{"compound": "Ac4AgO7", "space_group": "C2/m", "method": "r²SCAN", "volume of the conventional unit cell [Å³]": 415.7, "number of atoms in the cell": 24, "volume per atom [Å³]": 17.32}
{"compound": "TiO2", "space_group": "P3_221", "method": "LDA+U", "unit cell volume (9 atoms) [Å³]": 144.9}